Sn2CdPbTe2Se2 (Pmmm, #47) was studied in PET-OMat-S (machine-learned potential), where its unit cell volume equals 240.0 Å³ and its number of atoms in the cell equals 8. Sn2GeO6 (Pnnm) was studied in DFT (r2SCAN), where its unit cell volume (Z = 2) equals 200.5 Å³. MgZnAl4O8 (F-43m) was studied in DFT (PBEsol), where its unit cell volume (56 atoms) equals 531.7 Å³. Within DFT (PBEsol), Zn5CdSeTe5 (P3m1, #156) is found to have a unit cell volume of 335.4 Å³ and a number of formula units Z of 1. Within DFT (PBEsol), rocksaline MoMgN2 is found to have a unit cell volume (8 atoms) of 76.46 Å³. Cu3Au-type Ir3Hf was studied in DFT (PBEsol), where its unit cell volume equals 60.27 Å³ and its number of atoms in the cell equals 4. Within DFT (r2SCAN), ZrIrSb (zirconium iridium antimonide) (F-43m, #216) is found to have a unit cell volume (Z = 4) of 253.8 Å³. Mn5Cr6VO16 (manganese chromium vanadium oxide) (P1, #1) was studied in PBE+U, where its unit cell volume (Z = 1) equals 319.5 Å³. Within PET-OMAD-S (machine-learned potential), Si5S6 (C2/m, #12) is found to have a unit cell volume of 370.5 Å³, a number of formula units Z of 2 and a volume per atom of 16.84 Å³. the Mn-Fe-Ni compound Mn3Fe2Ni (Pmm2, #25) was studied in MEAM (force field), where its unit cell volume (Z = 1) equals 72.05 Å³ and its volume per atom equals 12.01 Å³. PbZnSSe (P63mc) was studied in DFT (r2SCAN), where its unit cell volume equals 226.1 Å³ and its number of formula units Z equals 2. Within r2SCAN+rVV10, Rh5As2 (rhodium arsenide) (P6_3cm, #185) is found to have a unit cell volume (Z = 6) of 591.8 Å³. BaSiBr6 (Fm-3m, #225) was studied in hybrid DFT (HSE06), where its unit cell volume equals 1391 Å³ and its number of atoms in the cell equals 32. YInGa2O6 (yttrium indium gallium oxide) (P-3m1, #164) was studied in SevenNet-l3i5+D3(BJ) (machine-learned potential), where its unit cell volume (Z = 1) equals 121.8 Å³. K12Ga5Ge7H41 (Pm) was studied in DFT (r2SCAN), where its unit cell volume (Z = 1) equals 1024 Å³. the Sr-Lu-In compound Sr2LuIn (Fm-3m, #225) was studied in DFT (PBE), where its unit cell volume equals 574.2 Å³ and its number of formula units Z equals 4.